| Formula | Space group | Method | Result |
|---|---|---|---|
| Si1 Te1 Y2 | R3̄m, rhombohedral | r²SCAN | unit-cell volume (hexagonal axes, Z = 3) 331.2 Å³ |
| As2 Ba1 Pb2 | R3̄m, rhombohedral | rev-vdW-DF2 | unit-cell volume (hexagonal axes, 15 atoms) 481.6 Å³ |
| In2 Rh1 | Fddd, orthorhombic | r²SCAN | unit-cell volume 949.9 Å³; number of atoms in the cell 48; volume per atom 19.79 Å³ |
| Ag1 As2 Bi2 Hg1 | Pm, monoclinic | r²SCAN | unit-cell volume 155.1 Å³; number of atoms in the cell 6 |
| Pb3 Se2 Te3 Zn2 | Cm, monoclinic | r²SCAN | unit-cell volume (20 atoms) 658.0 Å³ |
| Cd1 Mg2 O4 Zn1 | Cmmm, orthorhombic | MACE-MPA-0 (machine-learned potential) | unit-cell volume 174.3 Å³; number of formula units Z 2 |
| Hf1 Mg1 Ta1 | Cmme, orthorhombic | r²SCAN | unit-cell volume 246.5 Å³; number of formula units Z 4 |
| Ag2 Mg1 Zn6 | Immm, orthorhombic | r²SCAN | unit-cell volume 286.6 Å³; number of formula units Z 2 |
| Zr15TaO32 | P1 | PBE0 | unit-cell volume 560.2 Å³; number of formula units Z 1 |
| As3 Ga8 Sb5 | P3m1, trigonal | GGA-PBEsol | unit-cell volume 421.1 Å³; number of atoms in the cell 16 |
| O6 Ti1 V2 | Amm2, orthorhombic | r²SCAN+U | unit-cell volume 362.9 Å³; number of atoms in the cell 36 |
| O16 Pb3 Sn9 | C222, orthorhombic | GGA-PBEsol | unit-cell volume 976.2 Å³; number of atoms in the cell 56; volume per atom 17.43 Å³ |
| ZrTiO₄ (zirconium titanate) | P4/nbm, tetragonal | GGA-PBE | unit-cell volume (12 atoms) 129.0 Å³ |
| C2 Mn1 Ta1 | Amm2, orthorhombic | PET-OMat-S (machine-learned potential) | unit-cell volume 76.60 Å³; number of atoms in the cell 8; volume per atom 9.575 Å³ |
| Hf1 Sn1 Te4 | I4̄, tetragonal | GGA-PBE | unit-cell volume 493.5 Å³; number of formula units Z 2; volume per atom 41.12 Å³ |
| Au4 Ce1 Ga1 Zn1 | I4̄m2, tetragonal | HISS | unit-cell volume 266.3 Å³; number of formula units Z 2 |
| Al2 In2 N1 P3 | Pmm2, orthorhombic | r²SCAN | unit-cell volume 159.6 Å³; number of atoms in the cell 8 |
| Nb1 P1 Se1 | Immm, orthorhombic | GGA-PBEsol | unit-cell volume 204.0 Å³; number of atoms in the cell 12; volume per atom 17.00 Å³ |
| Hg5 Sb1 | R32, rhombohedral | GGA-PBEsol | unit-cell volume (hexagonal axes, 18 atoms) 433.4 Å³; volume per atom 24.08 Å³ |
| Ag1 Ba1 Sn1 | Imm2, orthorhombic | rev-vdW-DF2 | unit-cell volume 370.8 Å³; number of atoms in the cell 12; volume per atom 30.90 Å³ |
| Ni1 Ta1 V2 | Ama2, orthorhombic | GGA-PBEsol | unit-cell volume 216.6 Å³; number of atoms in the cell 16 |
| Ba2 Cl2 F1 H1 | P4/nmm, tetragonal | r²SCAN | unit-cell volume 280.6 Å³; number of formula units Z 2; volume per atom 23.38 Å³ |
| Fe1 P2 Zr2 | C2/m, monoclinic | r²SCAN | unit-cell volume (20 atoms) 323.4 Å³; volume per atom 16.17 Å³ |
| Zr3Ti2C4N | Imm2 | r²SCAN | unit-cell volume 236.8 Å³; number of atoms in the cell 20; volume per atom 11.84 Å³ |
| Mg3Hg2Se5 | I-4m2 | SCAN | unit-cell volume 544.6 Å³; number of atoms in the cell 20 |
| Ag2 Li2 Pd1 | P4/mmm, tetragonal | r²SCAN | unit-cell volume (20 atoms) 297.0 Å³ |
| ScPO₄ (scandium orthophosphate) | I4̄, tetragonal | GGA-PBE | unit-cell volume (Z = 2) 266.1 Å³; volume per atom 22.17 Å³ |
| As4 Hg1 Mg1 Sn2 | I4̄, tetragonal | WC | unit-cell volume 455.7 Å³; number of formula units Z 2 |
| Co6PtNi2 | P-3m1 | GGA-PBEsol | unit-cell volume (Z = 1) 100.3 Å³; volume per atom 11.14 Å³ |
| B2 Os1 W2 | Pnnm, orthorhombic | r²SCAN | unit-cell volume 223.2 Å³; number of formula units Z 4; volume per atom 11.16 Å³ |
| In1 N3 Sc1 Y1 | Imm2, orthorhombic | GGA-PBEsol | unit-cell volume 152.6 Å³; number of formula units Z 2 |
| Li3BiO4 | Pmn21 | GGA-PBE | unit-cell volume (Z = 2) 198.0 Å³ |